Calculated properties

When ordered Al0.25In0.75As0.25Sb0.75 (No. 25) is calculated with HISS+SOC, the volume is 31.1 Å^3/atom.